First-principles data

V₅WC₃ in P3m1
functional: GGA-PBEsol
elastic constant C33: 471.9 GPa
elastic constant C44: 91.64 GPa
Poisson's ratio (Hill average): 0.276
longitudinal speed of sound in a polycrystal: 7.301 km/s
transverse speed of sound in a polycrystal: 4.062 km/s
elastic Debye temperature: 607.5 K

Rb₂SrCaAs₂ in P4̄m2
functional: BEEF-vdW
elastic constant C33: 31.27 GPa
elastic constant C44: 5.44 GPa
Poisson's ratio (Hill average): 0.288
longitudinal speed of sound in a polycrystal: 3.128 km/s
transverse speed of sound in a polycrystal: 1.707 km/s
elastic Debye temperature: 167.4 K

Ta4Nb2C3 in P3m1
functional: r²SCAN
elastic constant C33: 505.3 GPa
elastic constant C44: 120.1 GPa
Poisson's ratio (Hill average): 0.275
longitudinal speed of sound in a polycrystal: 5.941 km/s
transverse speed of sound in a polycrystal: 3.309 km/s
elastic Debye temperature: 456.1 K

PbFeO(BO₃) in Pnma
functional: PBE+D3
remark: D3 may have made this false
elastic constant C33: 137 GPa
elastic constant C44: 63.5 GPa
elastic constant C66: 30.9 GPa

rock-salt HfN in Fm-3m
functional: LAK
elastic constant C33: 601 GPa
elastic constant C44: 121 GPa
elastic constant C66: 121 GPa
experimental value: C44 = 150 GPa (rock salt)

Au₂ZnGa₂ in P3̄m1
functional: HSE
elastic constant C33: 200.9 GPa
elastic constant C44: 38.06 GPa
Poisson's ratio (Hill average): 0.331
longitudinal speed of sound in a polycrystal: 3.669 km/s
transverse speed of sound in a polycrystal: 1.843 km/s
elastic Debye temperature: 235.0 K

alpha-tungsten monoboride in I4₁/amd
functional: HSE
elastic constant C33: 645.1 GPa
elastic constant C44: 254.1 GPa
Poisson's ratio (Hill average): 0.242
longitudinal speed of sound in a polycrystal: 6.579 km/s
transverse speed of sound in a polycrystal: 3.837 km/s
elastic Debye temperature: 583.0 K
experimental value: Debye temperature = 391 K (calorimetric, low-temperature specific heat)

La4Al2O in I4/mmm
functional: GGA-PBEsol
elastic constant C33: 70.96 GPa
elastic constant C44: 2.69 GPa
Poisson's ratio (Hill average): 0.391

chalcopyrite zinc tin diphosphide in I4̄2d
functional: PBE+D3
elastic constant C33: 108 GPa
elastic constant C44: 53.1 GPa
elastic constant C66: 53.0 GPa

ScRuIn5 in P4/mmm
functional: GGA-PBEsol
elastic constant C33: 122.0 GPa
elastic constant C44: 42.11 GPa
Poisson's ratio (Hill average): 0.309
longitudinal speed of sound in a polycrystal: 4.096 km/s
transverse speed of sound in a polycrystal: 2.154 km/s
elastic Debye temperature: 258.4 K

rocksalt hafnium(IV) carbide
functional: r2SCAN+D3
elastic constant C33: 535 GPa
elastic constant C44: 190 GPa
elastic constant C66: 190 GPa
experimental value: C44 = 180 GPa (B1 NaCl, 298 K)

SnW4S3Se7 in P3m1
functional: rVV10
elastic constant C33: 49.12 GPa
elastic constant C44: 12.66 GPa
Poisson's ratio (Hill average): 0.258

InAl₆P₆As in R3m
functional: revPBE0
elastic constant C33: 166.8 GPa
elastic constant C44: 41.72 GPa
Poisson's ratio (Hill average): 0.261
Vickers hardness (empirical estimate): 7.153 GPa
longitudinal speed of sound in a polycrystal: 7.074 km/s
transverse speed of sound in a polycrystal: 4.021 km/s

V₆CO₂ in P3̄1m
functional: GGA-PBEsol
elastic constant C33: 377.7 GPa
elastic constant C44: 136.6 GPa
Poisson's ratio (Hill average): 0.321
longitudinal speed of sound in a polycrystal: 8.004 km/s
transverse speed of sound in a polycrystal: 4.109 km/s
elastic Debye temperature: 627.4 K